Calculated properties

rhombohedral K₄Pt in R3̄m by r2SCAN+rVV10 => spin polarization of the current (negative for minority spin) 0.00 %, rms Fermi velocity 4.35 10⁵ m/s, ħω_p (minimum over directions) 1.70 eV, resistivity × mean free path (ρλ) 58.9 10⁻¹⁶ Ω m², resistivity × electron MFP, best axis 53.3 10⁻¹⁶ Ω m², resistivity scaling figure of merit ρ0 × λ (worst axis) 74.6 10⁻¹⁶ Ω m²
triclinic Zr₈Tc in P1̄, spin polarisation off by DFT-r2SCAN => D_calc 6.90 g/cm^3, energy of cohesion 5.84 eV atom⁻¹, electronic density of states at the Fermi level N(EF) 1.102 per eV per atom
Pm-3m KMgF3(100) on P4/nmm NaMgAs(001) by r2SCAN+rVV10 => ideal work of separation (W_sep) 0.464 J/m², shortest interfacial contact distance 2.29 Å, interfacial dipole -0.263 eV
tetragonal ordered Ba₀.₅Ca₀.₅Te in I4₁/amd by r2SCAN+rVV10 => conduction-band effective mass parallel to the ab plane 0.37 m0, electron mass parallel to the c-axis 0.49 m0
2H-SiC in P6₃mc by DFT-r2SCAN => slope of ω(P) for the highest-energy phonon 4.2 cm-1/GPa, mode Grüneisen parameter γ(ω_max) 1.13, smallest Gruneisen parameter of phonon modes at 50 cm-1 and above -0.04, bulk modulus B 228 GPa [lab value: SiC (β (3C), F-43m): bulk modulus = 225 GPa (298 K, from elastic constants)]
La2RuGe in Amm2 by DFT-HSE06 => bulk modulus B0 64 GPa
cubic Y₆InBiO₂ in Fm3̄m by DFT-r2SCAN => cell volume per atom 22 Å^3/atom
orthorhombic CdCoSnO₄ in Imma by r2SCAN+U => valence-band separation Ev1 − Ev2 within the VBM spin channel 0.00 eV